Computed values

DFT-r2SCAN predicts that ordered Cu3Ge0.25Si0.75 (P4/mmm, no. 123) has a ΔE_hull of 54 meV per atom, an E_coh of 4.06 eV per atom, a DOS at E_F of 0.26 per eV per atom, a γ_bare of 2.48 mJ/(mol K²) and a mass density of 8.07 g/cm^3.